Calculated properties

Formula & Space group & Functional & Remark & Result \\
\hline
HgSe2TeZn2 & No. 8 & r²SCAN & - & volume of the unit cell (Z = 2) 320.6 Å³ \\
V6O13 & C2/m & BLYP & - & unit-cell volume 457.1 Å³; number of atoms in the cell 38; volume per atom 12.03 Å³ \\
Si & Ia-3 & spline MEAM (force field) & - & unit cell volume (16 atoms) 275.4 Å³ \\
AuK3Se13 & No. 13 & r2SCAN+rVV10 & - & unit-cell volume 976.1 Å³; number of formula units Z 2 \\
GeMoSi & No. 153 & PBEsol & - & conventional cell volume (9 atoms) 126.3 Å³ \\
La2CdZnTi2O9 & P21/c & HSE06 & - & unit cell volume 715.2 Å³; number of atoms in the cell 60 \\
AgSe8Sn4 & No. 166 & r2SCAN+rVV10 & - & cell volume V (hexagonal axes, Z = 3) 1012 Å³; volume per atom 25.95 Å³ \\
CrSi2 & Fddd & PBE & - & cell volume 285.1 Å³; number of atoms in the cell 24; volume per atom 11.88 Å³ \\
TlOBr & R-3m & r2SCAN+rVV10 & - & cell volume V (hexagonal axes) 367.7 Å³; number of atoms in the cell 18; volume per atom 20.43 Å³ \\
BaCdSi & No. 187 & PBEsol & - & volume of the unit cell 86.25 Å³; number of formula units Z 1; volume per atom 28.75 Å³ \\
AlMo2W & No. 131 & PBEsol & - & unit-cell volume (Z = 2) 119.9 Å³; volume per atom 14.99 Å³ \\
AuCu3-type TbTl3 & - & r²SCAN & not the ground state & volume of the unit cell 106.4 Å³; number of atoms in the cell 4 \\
Al4P3Sb & P3m1 & GFN1-xTB (tight binding) & - & volume of the unit cell 177.5 Å³; number of formula units Z 1 \\
Ag5Ga2 & C2/c & r²SCAN & - & unit-cell volume (Z = 4) 474.0 Å³; volume per atom 16.93 Å³ \\
P3W2 & No. 12 & PBEsol & - & cell volume (Z = 4) 302.5 Å³; volume per atom 15.13 Å³ \\
CuP2Si & No. 122 & r2SCAN+SOC & - & unit cell volume (16 atoms) 283.6 Å³ \\
Ag2F12Li3 & No. 35 & r²SCAN & - & unit cell volume (34 atoms) 398.1 Å³ \\
CGe3HfSi3 & No. 25 & PET-OMAD-S (machine-learned potential) & - & unit cell volume (Z = 1) 154.8 Å³ \\
VW & No. 166 & PBEsol & - & cell volume (hexagonal axes, Z = 12) 345.0 Å³ \\
GeH4Mg4Ni & No. 111 & r2SCAN+rVV10 & - & unit cell volume 131.4 Å³; number of formula units Z 1 \\
InSb-I & - & HSE06+D3 & - & conventional cell volume (8 atoms) 267.4 Å³; volume per atom 33.42 Å³ \\
Cu3MgO4 & No. 156 & LDA & - & unit cell volume (8 atoms) 87.36 Å³; volume per atom 10.92 Å³ \\
LaLuScCd3 & I4/mmm & r²SCAN & - & conventional cell volume (24 atoms) 605.8 Å³ \\
Zn14Ta13S15 & P-4m2 & r²SCAN & - & unit cell volume (42 atoms) 777.4 Å³ \\